Computed values

| Compound | Space group | System | Functional | Remark | Result |
|---|---|---|---|---|---|
| Ba5(BO3)3Cl | C2221 | - | r2SCAN | - | B–O nearest-neighbor distance 1.38 Å; Ba–O nearest-neighbor distance 2.58 Å; Ba–Cl nearest-neighbor distance 3.07 Å |
| Tl2Cu2ZrTe4 | C222 | - | HSE06 | - | computed minimum vertical gap between the valence and conduction bands 1.59 eV |
| Sc3GaO | Pm-3m | - | r2SCAN | - | volume 16 Å³/atom |
| InSbS4 | P2/m | - | r2SCAN+rVV10 | - | density-of-states mass md* for holes 1.5 mₑ; valence-band effective DOS at 300 K 4.4e+19 per cm³; energy separation between the two highest valence bands 0.22 eV |
| CaMgNbN3 | C2 | - | HSE06 | - | formation energy from the elements -1.1 eV atom⁻¹ |
| melt-quenched amorphous O0.6Sr0.2Ti0.2 | - | F atom occupying an O site, site average | HSE06 | this method failed its lab check; a learned potential made the glass; the carrier often lies away from the defect | (0/-) thermodynamic transition level above the valence band edge 3.91 eV; (0/-) thermodynamic transition level below the conduction band edge 0.89 eV; (+/-) thermodynamic transition level above the valence band edge 3.94 eV; (+/-) thermodynamic transition level below the conduction band edge 0.87 eV |
| La3Rh2In3 | #189 | at the lattice parameters of Sc3Rh2In3 | HSE06 | - | computed VBM–CBM gap 0.0 eV |
| Tl2GaBr3 | #71 | - | r2SCAN+rVV10 | - | Ga–Br nearest-neighbor distance 3.10 Å; Tl–Br nearest-neighbor distance 3.25 Å |
| ordered In0.25Ga0.75N | #8 | - | r2SCAN with HSE06 band edges | - | Fermi-level limit for hole doping measured upward from the top of the valence band 0.41 eV; EC − EF at the n-type dopability limit -1.43 eV |
| CaLaPt2As2 | #164 | - | r2SCAN | - | energy width ΔE of the hyperbolic window 0.30 eV; interband ε2 averaged over 800–2500 nm 21 |
| Li3PdSc3O8 | #166 | - | r2SCAN | - | volume 11 Å³/atom |
| Nb2SbO7F | #65 | - | HSE06 | - | ε_inf 4.80; n 2.19; n_max − n_min 0.399; optical reflectivity at photon energies below Eg 0.139; electronic polarizability αe 17.6 Å³ per formula unit |
| Cu2P | #225 | - | r2SCAN | metallic, and in good metals electrons carry most of the heat | Wiedemann–Franz estimate of κe at T = 300 K 99 W/(m K); ratio of bulk modulus to shear modulus 2.62; longitudinal wave velocity 5.54 km s⁻¹; shear wave velocity 2.79 km s⁻¹; mean sound speed 3.12 km s⁻¹; Debye temperature 391 K; κL,min 1.1 W/(m K) |
| Zn2TaN3 | #36 | N on the Zn site | r2SCAN with HSE06 band edges | - | number of unpaired spins in charge state +3 0.00; number of unpaired spins in charge state +1 0.00; number of unpaired spins in charge state -1 0.00; number of unpaired spins in charge state -2 1; number of unpaired spins in charge state -3 0.00 |
| LaRh2Zn2B | #123 | - | r2SCAN | - | CIE L* 75; a* value 1; CIE 1976 b* coordinate 1; CIELAB chroma C* 1 |
| Pd8GeAs2 | #12 | - | r2SCAN | - | reflectance (λ = 450 nm) 49 %; reflectance (λ = 550 nm) 54 %; reflectance (λ = 633 nm) 57 %; reflectance (λ = 650 nm) 58 % |
| Sr2PaScAs4 | #10 | - | r2SCAN+rVV10 | - | As 4p orbital occupancy per atom 4.1; VBM-referenced center of mass of the occupied As 4p partial DOS -1.67 eV |
| SrGaNbO5 | #15 | - | r2SCAN | - | electron effective mass for density of states calculations 1.2 mₑ; Nc at 300 K 3.3e+19 per cm³; gap to the next-higher conduction band 0.15 eV; hole effective mass mp* 3.3 mₑ; density-of-states mass md* for holes 5.6 mₑ; valence-band effective DOS at 300 K 3.3e+20 per cm³ |
| Ag3Zn5 | Cmmm | - | r2SCAN | - | average QTAIM charge of Ag -0.31 e; average QTAIM charge of Zn 0.18 e |
| HfTe | #187 | - | r2SCAN | - | real part of the dielectric function at 633 nm 7.9; ε″(633 nm) 16 |
| carlfriesite (CaTe3O8) | - | F atom occupying an O lattice site, frac. coords [0.1, 0.24, 0.12], Wyckoff symbol 8f | HSE06 | - | (+/-) thermodynamic transition level above the valence band edge 2.24 eV; (+/-) thermodynamic transition level below the conduction band edge 1.46 eV |
| anticotunnite Li2O | - | - | LDA | - | computed direct gap Eg,dir 5.782 eV |
| BaAg2SnSi | #107 | - | PBEsol | - | formation energy from the elements -0.4 eV atom⁻¹ |
| Ba2Ru3O9(OH) | #19 | - | r2SCAN | - | average QTAIM charge of Ba 1.68 e; average QTAIM charge of Ru 2.12 e; average QTAIM charge of O -1.03 e; average QTAIM charge of H 0.57 e |